First-principles data

formula & space group & functional & result \\
\hline
RuRe14W & P-6m2, hexagonal & r2SCAN & shear modulus μ 175 GPa; modulus of elasticity in tension 454 GPa \\
Zr4C2O & C2/m & r2SCAN & shear modulus μ 107 GPa; modulus of elasticity in tension 267 GPa; Poisson ratio (ν) 0.25; ρ 6.61 g/cm³; K 174 GPa; elastic anisotropy index Aᵁ 0.51 \\
ScAl2Ge2 & P-3m1 & r2SCAN & shear modulus μ 39 GPa; modulus of elasticity in tension 100 GPa \\
MnRhPd6 & C2/m & r2SCAN & shear modulus μ 65.6 GPa; modulus of elasticity in tension 175 GPa; Poisson ratio (ν) 0.34; ρ 11.2 g/cm³; K 177 GPa; elastic anisotropy index Aᵁ 0.98 \\
half-Heusler BiMgLi & F-43m, cubic & r²SCAN+rVV10 & shear modulus μ 26 GPa; modulus of elasticity in tension 62 GPa \\
Mo2ZnC & R3m & r2SCAN & shear modulus μ 109 GPa; modulus of elasticity in tension 275 GPa; Poisson ratio (ν) 0.27; ρ 8.54 g/cm³; K 194 GPa; elastic anisotropy index Aᵁ 0.41 \\
AgNTe2 & Cmmm, orthorhombic & r²SCAN+rVV10 & shear modulus μ 6.1 GPa; modulus of elasticity in tension 15.8 GPa; Poisson ratio (ν) 0.29; ρ 5.15 g/cm³; K 8.3 GPa; elastic anisotropy index Aᵁ 12 \\
Rh9RuTi2 & P4/mmm, tetragonal & r2SCAN & shear modulus μ 154 GPa; modulus of elasticity in tension 387 GPa; Poisson ratio (ν) 0.26; ρ 11.2 g/cm³; K 266 GPa; elastic anisotropy index Aᵁ 0.31 \\
Ba3In2GeSi & Imm2 & r2SCAN & shear modulus μ 21.6 GPa; modulus of elasticity in tension 53.8 GPa; Poisson ratio (ν) 0.24; ρ 5.12 g/cm³; K 34.8 GPa; elastic anisotropy index Aᵁ 0.43 \\
NbLi3O4 & P-1, triclinic & r2SCAN & shear modulus μ 31 GPa; modulus of elasticity in tension 78 GPa \\
CsSiB3O7 & Pna2_1, orthorhombic & r2SCAN & shear modulus μ 20.2 GPa; modulus of elasticity in tension 49.9 GPa; Poisson ratio (ν) 0.23; ρ 3.13 g/cm³; K 25.1 GPa; elastic anisotropy index Aᵁ 3.0 \\
MoV4Se9S & R3m, rhombohedral & r²SCAN+rVV10 & shear modulus μ 27.3 GPa; modulus of elasticity in tension 68.2 GPa; Poisson ratio (ν) 0.25; ρ 5.71 g/cm³; K 34.8 GPa; elastic anisotropy index Aᵁ 4.0 \\